According to r2SCAN, MnCoAs (#189) has a cell volume (9 atoms) of 118.4 Å³.
According to PBEsol, SrMgO2 (#123) has a cell volume of 55.17 Å³ and a number of formula units Z of 1.
According to PBEsol, zinc-blende HgSe (#216) has a cell volume (8 atoms) of 232.1 Å³ and a volume per atom of 29.02 Å³.
According to PBEsol, SrTaIr (#129) has a cell volume (6 atoms) of 149.6 Å³.
According to PBEsol+U, Sr3ZnO4 (#221) has a cell volume of 122.7 Å³, a number of formula units Z of 1 and a volume per atom of 15.33 Å³.
At the HSE06 level, Hf2Ta2Al3 (#191) shows a cell volume (7 atoms) of 124.2 Å³ and a volume per atom of 17.74 Å³.
According to PET-OMat-S (machine-learned potential), MoPt2Zn (#123) has a cell volume (4 atoms) of 60.15 Å³ and a volume per atom of 15.04 Å³.
According to r2SCAN, Sr2Mg3H10 (#12) has a cell volume of 687.0 Å³ and a number of formula units Z of 4.
According to LAK, Ba3P3O10Cl (Pca21) has a cell volume (68 atoms) of 1148 Å³.
According to r2SCAN+U, CuNiCoFeO4 (P21/m) has a cell volume of 166.6 Å³, a number of atoms in the cell of 16 and a volume per atom of 10.41 Å³.
At the HSE06 level, orthorhombic Cu8SiS6 shows a cell volume (30 atoms) of 474.9 Å³.
At the SevenNet-0 (machine-learned potential) level, Co2NiCu3 (#156) shows a cell volume of 68.03 Å³ and a number of atoms in the cell of 6.
According to r2SCAN, LuGaO3 (#167) has a cell volume (hexagonal axes) of 321.5 Å³ and a number of atoms in the cell of 30.
At the r2SCAN+D3(BJ) level, GeSSe (P2) shows a cell volume (Z = 1) of 72.74 Å³.
According to rev-vdW-DF2, CaMgP2Se6 (R3) has a cell volume (hexagonal axes) of 758.1 Å³ and a number of formula units Z of 3.
At the r2SCANh level, Be16Ge8Si8P31N (#1) shows a cell volume of 1067 Å³ and a number of atoms in the cell of 64.
According to SevenNet-l3i5 (machine-learned potential), BiNiO3 (#221) has a cell volume of 55.05 Å³, a number of formula units Z of 1 and a volume per atom of 11.01 Å³.
According to PBE, α-Ta2C has a cell volume of 41.93 Å³, a number of atoms in the cell of 3 and a volume per atom of 13.98 Å³.
According to HSE06, Cs2BaSrTe2F2 (#99) has a cell volume of 266.3 Å³, a number of formula units Z of 1 and a volume per atom of 33.29 Å³.
According to PBE+D3(BJ), TiS2 (P63/mmc) has a cell volume (6 atoms) of 109.8 Å³.
At the MACE-MPA-0 (machine-learned potential) level, Al2Cu (#123) shows a cell volume of 49.87 Å³ and a number of formula units Z of 1.
According to r2SCAN, BeAg2SnTe4 (Fmm2) has a cell volume of 970.6 Å³ and a number of formula units Z of 4.
At the LDA+SOC level, rhombohedral SnTe shows a cell volume (hexagonal axes, Z = 3) of 183.1 Å³ and a volume per atom of 30.52 Å³.
According to r2SCAN, ZnAgGaTe3 (#8) has a cell volume (12 atoms) of 360.3 Å³.